First-principles data

* B1 magnesium monoxide, interstitial copper (Cu_i): r2SCAN with HSE06 band edges (remark: further charges may be stable) no. of unpaired electrons for defect charge +2 1, no. of unpaired electrons for defect charge +1 0.00, no. of unpaired electrons for defect charge 0 1
* Sr2Ge2Se5 in P21/c, Se vacancy, site 4e at 0.1 0.09 0.94: r2SCAN+rVV10 with HSE06 band edges (remark: further charges may be stable) no. of unpaired electrons for defect charge +2 0.00, no. of unpaired electrons for defect charge +1 1, no. of unpaired electrons for defect charge 0 0.00, no. of unpaired electrons for defect charge -2 0.00
* barium metaniobate in Pbam, #55, chlorine replacing oxygen (Cl_O), Wyckoff position 4h (0.2, 0.54, 0.5): r2SCAN with HSE06 band edges (remark: further charges may be stable) no. of unpaired electrons for defect charge +1 0.00, no. of unpaired electrons for defect charge 0 1
* MgB9N in R-3m, #166, carbon replacing nitrogen (C_N): r2SCAN with HSE06 band edges no. of unpaired electrons for defect charge +1 0.00, no. of unpaired electrons for defect charge 0 1, no. of unpaired electrons for defect charge -1 0.00
* KScO2 in R-3m, #166, nitrogen replacing oxygen (N_O): r2SCAN with HSE06 band edges no. of unpaired electrons for defect charge +3 2, no. of unpaired electrons for defect charge +2 1, no. of unpaired electrons for defect charge +1 2, no. of unpaired electrons for defect charge 0 1, no. of unpaired electrons for defect charge -1 0.00
* ordered Ge0.5Si0.5S2 in I-4, #82, germanium-on-silicon antisite (Ge_Si): r2SCAN with HSE06 band edges (remark: further charges may be stable) no. of unpaired electrons for defect charge +1 1, no. of unpaired electrons for defect charge 0 0.00
* BaHfSi3O9 in P-6c2, Al on Si's site: r2SCAN with HSE06 band edges (remark: further charges may be stable) no. of unpaired electrons for defect charge 0 1, no. of unpaired electrons for defect charge -1 0.00
* Bi14O16(SeO4)5 in C2, #5, nitrogen replacing oxygen (N_O), on the 4c site with fractional coordinates (0.19, 0.76, 0.95): r2SCAN with HSE06 band edges no. of unpaired electrons for defect charge +1 0.00, no. of unpaired electrons for defect charge 0 1, no. of unpaired electrons for defect charge -1 0.00